Simulation summary

Task: estimate the DFT-r2SCAN result for 2MC-Sb5O7I.
Answer: r2SCAN gap without the coupling 3.00 eV
As measured, it has an optical gap of 3.3 eV (2MC, single crystal, 298 K, optical absorption edge).

Q: What does HISS give for N2 O1 Ta1 Y1 (Pmc21)?
A: The mean electron mass is 0.55 electron masses.

Task: estimate the r²SCAN+rVV10 result for C10H10Cl2N2O8 (P21/c).
Answer: mean electron mass 4.60 electron masses

Task: estimate the r²SCAN+rVV10 with HSE06 band edges result for H(i) in Cs1 Ho1 Te3 Zn1 (Cmcm) (remark: further charges may be stable; 4f levels left out).
Answer: transition level above valence band (+1/-1) 0.90 eV and transition level below conduction band (+1/-1) 1.17 eV

Q: What does DFT-r2SCAN give for Al1 Au2 Pd8 (C2/m)?
A: The states at the Fermi level per eV per atom of its element (Pd 4d) is 1.00, the states at the Fermi level per eV per atom of its element (Au 5d) is 0.22 and the states at the Fermi level per eV per atom of its element (Al 3p) is 0.15.

Task: estimate the r²SCAN + SOC result for O6 Pd1 Po1 Rb2 (P-3m1).
Answer: valence spin splitting 0.00 meV, valence spin splitting coefficient α 0.00 eV Å, conduction spin splitting 0.00 meV and conduction spin splitting coefficient α 0.00 eV Å

Q: What does DFT-r2SCAN give for Al1 C1 N1 Si1 (P3m1)?
A: The gap slope with pressure is -0.7 meV/GPa, the computed gap slope with log volume is 0.15 eV, the computed least direct gap slope with log volume is -8.87 eV and the hydrostatic bulk modulus is 217 GPa.

Q: What does r²SCAN shifted to the HSE06 gap give for Pb4Sn2Ta2O13 (Imm2)?
A: The computed onset above band gap is 0.74 eV, the onset of direct absorption at 10 per μm is 4.08 eV, the direct absorption at 589 nm is 0.00 per μm and the efficiency of an ideal solar cell 0.5 μm thick by direct absorption is 2.4 %.

Task: estimate the r²SCAN+rVV10 result for BaSe2 (C2221) (temperature: 300).
Answer: lattice thermal conductivity along c at 300 K by the Boltzmann equation in r2SCAN 1.65 W/(m K)

Task: estimate the DFT-r2SCAN result for As2 O8 Rb1 Sb1 (P-3).
Answer: volume 16.1 Å³ per atom

Q: What does PET-OMat-S (machine-learned potential) give for Si4 W3 (I4/mmm)?
A: The lowest optical phonon at the zone centre (negative if imaginary) is 116.3 cm⁻¹.

Task: estimate the PBEsol+SOC result for Ir1 Mg1 Ru1 Ti1 (F-43m).
Answer: density of states within about 0.2 eV of the Fermi level 0.727 states/eV per atom

Task: estimate the DFT-HSE06 result for Ag5 Nb2 Pd3 Pt2 (Cm).
Answer: volume 16.3 Å³ per atom

Q: What does r²SCAN with HSE06 band edges give for the Yb/β-Ga2O3(001) contact (remark: this method failed its lab check)?
A: The electron barrier is -0.09 eV and the hole barrier is 4.27 eV.

Task: estimate the DFT-r2SCAN result for barium zinc orthosilicate (BaZnSiO4) (P63).
Answer: net moment 0.00 μB per atom

Q: What does DFT-r2SCAN give for the (100) surface of Sc5RuGa4 (P4/mmm) (ending in 5 Sc over RuGa4)?
A: The work function is 3.52 eV.

Q: What does r²SCAN+rVV10 with HSE06 band edges give for P-4m2 InGaSb2(112) [zincblende (110)] on I-42d ZnSnSb2(110), fit 2 (remark: not checked against measurements)?
A: The valence offset (film less substrate) is 0.03 eV and the conduction offset (film less substrate) is -0.22 eV.

Task: estimate the r²SCAN+rVV10 result for Mo1 S4 V1 (P-6m2).
Answer: permittivity at 633 nm (ε1) 16 and permittivity at 633 nm (ε2) 7.4

Q: What does DFT-HSE06 give for Cr5 S4 (I4/m)?
A: The computed band gap is 0.00 eV.

Task: estimate the DFT-r2SCAN result for Fe5Co7 (P3m1).
Answer: lattice constant a 2.483 Å and lattice constant c 25.43 Å

Task: estimate the r²SCAN+U result for Cr1 F8 H2 K2 (P21/c).
Answer: magnetisation 0.13 T

Q: What does r²SCAN+rVV10 give for Pb2 Se5 (C2)?
A: The energy of formation is -0.34 eV per atom.

Task: estimate the DFT-r2SCAN result for Al1 O8 P2 Sr1 (P-3m1).
Answer: states at the Fermi level 0.32 per eV per atom

Q: What does r²SCAN with HSE06 band edges give for Cd on Ag's site in Ag2SO3 (P21/c) (site 4e at 0.37 0.11 0.56)?
A: The unpaired electrons (charge +1) is 0.00, the unpaired electrons (charge 0) is 1 and the unpaired electrons (charge -1) is 0.00.

Q: What does r²SCAN+U give for NiCo2(AsO4)2 (C2/m)?
A: The volume is 10.7 Å³ per atom.

Task: estimate the r²SCAN+rVV10 result for HgSnAs2 (I-42d).
Answer: reflectance (450 nm) 37 %, reflectance (550 nm) 36 %, reflectance (633 nm) 40 % and reflectance (650 nm) 42 %

Task: estimate the r²SCAN+rVV10 result for Cs1 I4 Mg1 Rb1 (Cmcm) (remark: doubtful: it includes the strain energy of another functional's geometry).
Answer: energy of formation -1.73 eV per atom

Q: What does DD-RSH-CAM give for V(O) in α-cristobalite germanium dioxide?
A: The transition level above valence band (+2/0) is 3.55 eV, the transition level below conduction band (+2/0) is 4.63 eV, the transition level above valence band (0/-1) is 7.96 eV and the transition level below conduction band (0/-1) is 0.23 eV.

Q: What does DFT-r2SCAN give for α-Zr2O(PO4)2 (C2/m)?
A: The bulk modulus is 87 GPa.

Q: What does DFT-HSE06 give for CsAsSe3 (P21)?
A: The computed least direct gap is 2.08 eV and the computed band gap with spin-orbit coupling is 2.00 eV.

Q: What does DFT-r2SCAN give for a nearest-neighbor Sc(Hf)–Mg(Hf) pair in ferroelectric orthorhombic hafnium oxide?
A: The binding energy (positive if they attract) (Mg_Hf(-2) + Sc_Hf(-1) → Mg_Hf–Sc_Hf(-3)) is -0.28 eV.

Q: What does HSE06 with r²SCAN's spin-orbit shift give for monolayer PtTe2 stacked on monolayer WSeS?
A: The computed lower sheet's gap is 1.90 eV and the computed upper sheet's gap is 0.646 eV.